According to PBEsol, IrYZn (#63) has a unit cell volume (12 atoms) of 220.8 Å³.

According to r2SCAN, ordered Mg0.25Hg0.75Te (#215) has a unit cell volume (8 atoms) of 280.7 Å³.

According to PBEsol, BeCu2GeS4 (I-4) has a unit cell volume of 271.2 Å³ and a number of atoms in the cell of 16.

According to r2SCAN, BrErF2 (#136) has a unit cell volume (Z = 4) of 346.9 Å³.

At the WC level, IrSiV (#216) shows a unit cell volume of 185.4 Å³ and a number of formula units Z of 4.

At the r2SCAN level, Nb2SnTi3 (#65) shows a unit cell volume (Z = 2) of 213.7 Å³.

At the PBEsol level, B1 ClNa shows a unit cell volume of 175.1 Å³ and a number of atoms in the cell of 8.

According to r2SCAN, BNbTc (#63) has a unit cell volume (12 atoms) of 148.7 Å³.

At the PBE level, CLuRe2Si (#63) shows a unit cell volume of 308.4 Å³, a number of formula units Z of 4 and a volume per atom of 15.42 Å³.

At the r2SCAN level, Sc3Mg4Pd4 (Immm) shows a unit cell volume (22 atoms) of 419.8 Å³ and a volume per atom of 19.08 Å³.

According to PBEsol, AgBSe4Tl2 (#7) has a unit cell volume (16 atoms) of 391.7 Å³.

According to Buckingham (force field), TiO2 (P3121) has a unit cell volume (Z = 3) of 192.6 Å³.